## SnSi7C8 in Pm, #6
SevenNet-0 (machine-learned potential) results
volume of the conventional unit cell: 179.6 Å³
number of formula units Z: 1

## Au-Ag compound AuAg in R-3m, #166
PBE results
cell volume V (hexagonal axes): 106.9 Å³
number of formula units Z: 3